With r²SCAN, we obtain for the LaPaC2 (10-14) surface [R-3m] a ΔE_ads of undissociated N2 at the r²SCAN level of -0.78 eV.